| crystal | space group | theory | result |
|---|---|---|---|
| Ba6Au2As | Pnnm | DFT-r2SCAN | N(EF) including spin-orbit coupling 0.86 per eV per atom |
| chromium cobalt nickel hydride (Cr₃Co₆NiH₁₀) | #12 | DFT-r2SCAN | volumetric mass density 6.94 g cm⁻³; E_compound − E_competing phases 97 meV atom⁻¹; E_coh 3.25 eV per atom; electronic density of states at the Fermi level N(EF) 0.36 per eV per atom |
| bismuth rhodium sulfide (BiRhS) | #198 | DFT-r2SCAN | Bi RMS displacement per axis at 298 K 0.066 Å; Rh RMS displacement per axis at 298 K 0.064 Å; S RMS displacement per axis at 298 K 0.071 Å |
| CoCrO₄·H₂O | #15 | r²SCAN+U | Weiss constant θ -56 K |
| yttrium vanadium nitride (YVN₂) | #166 | DFT-HSE06 | lowest q = 0 optical phonon frequency ν_opt (minus sign if imaginary) 127.0 cm-1 |
| tetragonal PdS | - | Boltzmann equation in r²SCAN | lattice thermal conductivity anisotropy ratio κ_max/κ_min at 300 K (BTE, r2SCAN) 1.31; lattice thermal conductivity along the least conductive direction at 300 K (BTE, r2SCAN) 18.49 W/m·K; average frequency-normalised phonon broadening at 300 K at the r2SCAN level 0.3 %; average κL at 300 K (BTE, r2SCAN) 22.36 W/m·K |
| Zr₅C₄O | #71 | DFT-r2SCAN | perceptual lightness L* 59; CIE a* 2; CIELAB b* -12; C* (CIELAB color) 12 |
| ScTiPd4Al2 | P4/mmm | DFT-r2SCAN | Sc 3d orbital occupancy per atom 1.7; Sc 3d-band center vs. EF (occupied states) -2.84 eV; Ti 3d orbital occupancy per atom 2.7; Ti 3d-band center vs. EF (occupied states) -2.36 eV; Pd 4d orbital occupancy per atom 9.3; Pd 4d-band center vs. EF (occupied states) -3.84 eV |
| Nb2CrRu | Fm-3m | DFT-r2SCAN | perceptual lightness L* 84; CIE a* 2; CIELAB b* 3; C* (CIELAB color) 4 |
| intermetallic Ba₃Au₄ | #71 | DFT-r2SCAN | Ba 5d contribution to N(EF) in states per eV per Ba atom 0.90; Au 5d contribution to N(EF) in states per eV per Au atom 0.039 |
| K2Pt(CN)6 | P-31m | DFT-HSE06 | computed minimum direct band gap 7.32 eV; computed band gap with SOC 7.22 eV |
| Ca2BiSnO6 | R3 | DFT-r2SCAN | shear modulus 59.7 GPa; modulus of elasticity in tension 156 GPa; Poisson coefficient 0.30; volumetric mass density 6.03 g cm⁻³; bulk modulus 129 GPa; universal anisotropy index A^U 0.19 |